Computed values

ordered Ba0.25Sr0.75In (P4/mmm, no. 123) by DFT (r2SCAN) -> shortest Sr–In distance 3.47 Å, shortest Ba–In distance 3.65 Å